At the r2SCAN+rVV10 level, KNbMoO6 (P4_1) shows a conventional cell volume (Z = 4) of 563.4 Å³.
At the HSE06 level, Ba2Ag2Cd2S5 (C2/m) shows a conventional cell volume of 555.2 Å³, a number of atoms in the cell of 22 and a volume per atom of 25.24 Å³.
At the rSCAN level, GaAlN2 (P3m1) shows a conventional cell volume of 43.48 Å³ and a number of formula units Z of 1.
At the r2SCAN level, KCuSc2S4 (R3m) shows a conventional cell volume (hexagonal axes, Z = 3) of 491.5 Å³.